r²SCAN run on CuGa3 (Immm) finished: computed energy gap = 0.0 eV